Calculated properties

Task: estimate the GGA-PBEsol result for monoclinic ordered Mg0.2Cd0.8Se (Cm, No. 8).
Answer: cell volume (20 atoms) 554.1 Å³ and volume per atom 27.71 Å³

Q: What does GGA-PBEsol give for monoclinic Ta2Nb3C5 (C2/m, No. 12)?
A: The cell volume is 219.8 Å³, the number of formula units Z is 2 and the volume per atom is 10.99 Å³.

Q: What does r2SCAN+rVV10 give for tetragonal CaPt3Ge (P4/nmm, No. 129)?
A: The cell volume V (Z = 2) is 181.9 Å³.

Q: What does MS0 give for monoclinic Li4Sr3SnSiN6 (Cm, No. 8)?
A: The conventional cell volume (30 atoms) is 398.8 Å³.